| crystal | symmetry | system | method | remark | result |
|---|---|---|---|---|---|
| CdGa4P4S (11-20) surface | R3m, rhombohedral | - | r²SCAN | - | surface ionization energy 5.64 eV |
| Ba5Sb2OSe | P4/mmm, tetragonal | - | AM05 | - | lowest optical phonon at the zone centre (negative if imaginary) -82.74 cm⁻¹ |
| ScPdAuSn | F-43m, cubic | - | r²SCAN | - | states at Fermi level with spin-orbit coupling 0.39 per eV per atom |
| CuHg2AlSe4 | I-42m, tetragonal | - | GW (G0W0@HSE06) | - | computed band gap 0.84 eV |
| CoAuZn2 | P4/mmm, tetragonal | - | r²SCAN | - | magnetic moment 0.00 μB/atom |
| La2Ni4InP3 | P-4m2 | - | r²SCAN | - | interband ε2 (3 eV) 11; interband ε2 (5 eV) 8.8 |
| BaMg5P4 | P-3m1, trigonal | +2.25% uniaxial strain along [1-100], other dimensions held | PBEsol | without LO-TO splitting | highest zone-center phonon 339 cm-1 |
| BaCaAuBi | F-43m, cubic | - | r2SCAN and r2SCAN+rVV10 | - | highest polar longitudinal frequency 143 cm-1 |
| Cr2O5 | Pmmn | - | r2SCAN+U+rVV10 | - | rms displacement along one axis at 298 K (Cr) 0.085 Å; rms displacement along one axis at 298 K (O) 0.114 Å |
| NbTe4 | P4/ncc, tetragonal | - | r2SCAN+rVV10 | - | elastic constant (C11) 85.5 GPa; elastic constant (C12) 27.7 GPa; elastic constant (C13) 12.4 GPa; elastic constant (C33) 103 GPa; elastic constant (C44) 14.8 GPa; elastic constant (C66) 38.3 GPa |
| Zr4O (0001) surface | R-3, rhombohedral | slab: large | RPBE | - | adsorption energy of H by RPBE -1.049 eV |
| LaLu2Zn | P4mm, tetragonal | - | N12 | - | formation energy -0.12 eV/atom |
| Rb2EuCl5 | Pnma | - | r2SCAN+rVV10 | - | other spins edge below the valence band top 0.12 eV; other spins edge above the conduction band bottom 4.11 eV |
| rock-salt InTe(100) on MoSi2-type TaNi2(001) | - | - | r2SCAN+rVV10 | - | work of separation 2.38 J/m²; shortest distance across 2.59 Å; contact potential -0.66 eV |
| BaCu2O2 | I41/amd | (101) surface, ending in half a plane of Cu over BaO, from the bulk band edges | r²SCAN | - | surface electron affinity 1.07 eV |
| CsPuSnCl6 | C2, monoclinic | - | r2SCAN+rVV10 | - | distance to the next valence band of its spin 0.23 eV; distance to the valence top of the other spin 1.18 eV |
| Ru2AlGe (110) surface | Fm-3m, cubic | - | the study of adsorption in HSE06 (starting from r2SCAN's structures) | - | adsorption energy of H by HSE06 -0.65 eV; adsorption energy of CO by HSE06 -2.137 eV; adsorption energy of H less that of CO by HSE06 1.49 eV |
| cubic SrSe(100) on tetragonal PbTiO3(100) | - | - | r2SCAN+rVV10 | - | work of separation 0.705 J/m²; shortest distance across 2.61 Å; interface dipole 0.00120 eV |
| KBa5Sc4Sn4 | P4/mmm, tetragonal | - | r2SCAN+rVV10 | - | mean surface energy of the equilibrium shape 0.44 J/m²; share of the equilibrium shape on its main form of face 56 %; flatness of the equilibrium shape 2.66; elongation of the equilibrium shape 1; sphericity of the equilibrium shape 0.78; formation energy of a 5 nm particle -0.433 eV per atom |
| Sr2MgZn2Sn2(PO4)4 | P1, triclinic | - | r²SCAN | - | bulk over shear modulus 1.74; longitudinal sound speed 4.55 km/s; transverse sound speed 2.60 km/s; mean sound speed 2.88 km/s; Debye temperature 352 K; minimum lattice thermal conductivity 0.91 W/(m K) |
| hexagonal Ru(10-10)/grossite CaAl4O7(100) Schottky contact | - | - | r2SCAN+rVV10 with HSE06 band edges | this method failed a lab check: a barrier's change between two metals on one substrate | electron barrier 2.05 eV; hole barrier 3.83 eV |
| SnSSe | P63mc, hexagonal | +3% biaxial strain in the (0001) plane, other dimensions held | r2SCAN+D3(BJ) | - | lowest optical phonon at the zone centre (negative if imaginary) 21.79 cm⁻¹ |
| Ca3NiAl3Si2 | P-62m | - | r²SCAN | - | quadrupole coupling size (Ni) 12.9 MHz; highest NQR line (Ni) 6.47 MHz; field gradient Vzz (Al) -1.57 ×10²¹ V/m²; field gradient's asymmetry (Al) 0.23; quadrupole coupling size (Al) 5.57 MHz; highest NQR line (Al) 1.65 MHz |
| Nb3Rh2Pt3 | Pmmm, orthorhombic | - | r²SCAN | - | electrons per atom (filled shells, Nb 4d) 4.1; band centre from the Fermi level (filled shells, Nb 4d) -2.93 eV; electrons per atom (filled shells, Rh 4d) 8.2; band centre from the Fermi level (filled shells, Rh 4d) -3.05 eV; electrons per atom (filled shells, Pt 5d) 8.8; band centre from the Fermi level (filled shells, Pt 5d) -4.22 eV |